{"compound": "YLuC3N6", "space_group": "R3", "system": "cell parameters taken from LuScC3N6", "method": "DD-RSH-CAM", "calculated lowest direct bandgap [eV]": 6.333, "median optical excitation energy [eV]": 9.751}